Calculated properties

* BaIn2Al2 [I4/mmm]: r2SCAN 300 K resistivity of 8-nm-wide square nanowires calculated with the r²SCAN functional 43.1 μΩ cm
* L12 Ir$_3$Ta [Pm$\bar{3}$m]: r2SCAN 300 K resistivity of 8-nm-wide square nanowires calculated with the r²SCAN functional 25.3 μΩ cm